DFT results

monoclinic Ga₃AgMg (P2₁/m) | DFT-r2SCAN | CIELAB lightness 89 | CIE a* 0.00 | CIELAB yellow-blue coordinate b* -2 | CIELAB chroma 2
monoclinic PdFe₂Se₄ (C2/m) | DFT-r2SCAN | magnetic moment 0.00 μ_B/atom
hexagonal AgBaP (P6₃/mmc), temperature: 600, bands: hse06, carriers: holes, doping: 19 | r²SCAN's bands fitted to HSE06's (with spin-orbit coupling) | Eg used (HSE06+SOC) 0.74 eV
orthorhombic InMgLiTeO₆ (Pna2₁) | r²SCAN+rVV10 | bulk modulus K 131 GPa
rhombohedral InLaS₂ (R-3m), at 1.5 GPa | MS2 | harmonic mean of the directional hole effective masses 0.377 mₑ
trigonal Zn₁₀Cu₆Ir (P-31m) | DFT-r2SCAN | imaginary part of the interband dielectric function at 0.5 eV 138 | imaginary part of the interband dielectric function at 0.75 eV 82 | imaginary part of the interband dielectric function at 1 eV 43 | imaginary part of the interband dielectric function at 1.25 eV 31 | imaginary part of the interband dielectric function at 1.5 eV 25 | imaginary part of the interband dielectric function at 2 eV 18
hexagonal strontium nitride iodide (P6₃/mmc) | r²SCAN+rVV10 | me* (∥ ab) 0.55 mₑ | electron mass parallel to the c-axis 0.97 mₑ
rhombohedral PtNi₆Ca₃B₂ (R-3m) | DFT-r2SCAN | imaginary part of the interband dielectric function at 3 eV 8.7 | imaginary part of the interband dielectric function at 5 eV 6.6
orthorhombic lanthanum orthotantalate, La 3d core level, reference: fcc lanthanum, in space group 225 | DFT-r2SCAN | initial-state contribution to the core-level shift -3.28 eV
Ti2VSi3 (Amm2) | HISS | calculated energy band gap 0.00 eV
LiCdBO3 (P-1), at 600 K | DFT-r2SCAN | wavenumber below which modes carry 50% of the heat in a polycrystal with 100 nm grains 55 cm^-1 | wavenumber below which modes carry 90% of the heat in a polycrystal with 100 nm grains 269 cm^-1
C12H13NO5 (P-1) | r²SCAN with spin–orbit coupling | VB spin splitting 0.00 meV | spin-splitting parameter α of the valence band 0.00 eV Å | conduction-band spin splitting 0.00 meV | spin-splitting parameter α of the conduction band 0.00 eV Å
orthorhombic HgC₁₀N₂H₈Br₂ (Cmmm) | r²SCAN+rVV10 shifted to the HSE06 gap | refractive index n (λ → ∞) 1.92 | high-frequency dielectric constant 3.69 | n(589 nm) 2.00 | Δn(λ → ∞) 0.332 | birefringence at 589 nm 0.383 | Vd 15
tetragonal ZnNi₈ (I4/mmm) | r²SCAN with spin–orbit coupling | μ₀M_spin 0.53 T
Y5Ge3S (P63/mcm) | DFT-r2SCAN | EFG tensor eigenvalue Vzz for Ge 7.40 ×10²¹ V/m² | ηQ(Ge) 0.27 | absolute value of the nuclear quadrupole coupling constant of germanium 35.1 MHz | highest nuclear quadrupole resonance frequency of germanium 5.81 MHz | EFG tensor eigenvalue Vzz for S -1.13 ×10²¹ V/m² | ηQ(S) 0.00
Ca3InN3 (Cmcm), (010) surface, ending in In over Ca2N3, from the bulk band edges | DFT-HSE06 | surface ionisation energy 3.92 eV
orthorhombic ZnRh₂Nb (Pmmn) | DFT-r2SCAN | product of resistivity and electron mean free path along the least favourable axis 21.2 ×10⁻¹⁶ Ω m²
Y4AuInO (Cmcm) | DFT-r2SCAN | ε′(633 nm) -2.0 | Im(ε) at 633 nm 18
monoclinic NpBiBr₆ (C2/m) | r²SCAN+rVV10 | Bader volume averaged over Bi sites 21.9 Å3 | Bader volume averaged over Np sites 21.9 Å3 | Bader volume averaged over Br sites 39.1 Å3
chalcopyrite magnesium germanium diphosphide, Mg-site Tl | r²SCAN, against HSE06's band edges | donor level below the CBM 0.36 eV | deepest defect energy level (above the VBM or below the CBM, whichever is closer) 0.36 eV
monoclinic Ti₂BaF₁₀ (C2/c), at 300 K | DFT-r2SCAN | a-axis lattice thermal conductivity of a single 100 nm grain 1.3 W m⁻¹ K⁻¹ | b-axis lattice thermal conductivity of a single 100 nm grain 0.78 W m⁻¹ K⁻¹ | lattice thermal conductivity κL of an individual 100 nm crystallite along the c axis 1.4 W m⁻¹ K⁻¹
Co2C (Pnnm), (101) surface, ending in Co over C | DFT-r2SCAN | magnetization integrated within the sphere around each topmost Co atom 1.51 μ_B
monoclinic Al₂BP₃ (Cm), Al-site Sn (site 1 of 4), 1 in 24 | rev-vdW-DF2 | calculated largest energy gap near the Fermi level 1.029 eV | calculated HOMO-LUMO gap 0.000 eV
monoclinic C₇H₆N₂ (P2₁) | r²SCAN+rVV10 | energy above the hull (EAH) 216 meV/atom | cohesive energy per atom 5.15 eV/atom | mass density 1.43 g/cm3
monoclinic Y₄N₂S₃ (C2/m) | r²SCAN with spin–orbit coupling | r²SCAN energy gap with spin-orbit interaction 1.74 eV
trigonal GaBiSO₆ (P312) | DFT-r2SCAN | lowest zone-center optical phonon frequency (negative if imaginary) 79.12 cm^-1 | mean electronic dielectric constant ε∞ 4.742 | direction-averaged n(0) 2.178 | Δn (ne − no) 0.059
Zn2Sn2SSe2Te (Pmm2) | DFT-PBEsol | ΔEf -0.32 eV/atom
inverse trirutile WCr₂O₆ | r²SCAN+U+rVV10, with HSE06's ε∞ | ε(0) 17.5
MgTi4SnC2 (P-6m2) | DFT-r2SCAN | ωp 3.32 eV | r.m.s. Fermi speed 4.29 ×10⁵ m/s | λ × ρ0 19.8 ×10⁻¹⁶ Ω m² | minimum plasma frequency 1.41 eV | highest plasma frequency ωp in any direction 3.94 eV | ρλ product along the best axis 14.2 ×10⁻¹⁶ Ω m²
rock-salt ThN (Fm-3m) | OFR2 | lattice parameter along the a axis 5.137 Å [measured: a = 5.159 Å (fcc)]
ferrotapiolite (ferrous tantalate) | r²SCAN+U | hole effective mass along [001] 7.8 mₑ
tetragonal Zn₂GdPrAs₂O₂ (P4mm) | DFT-r2SCAN | average volume per atom 18.2 A^3/atom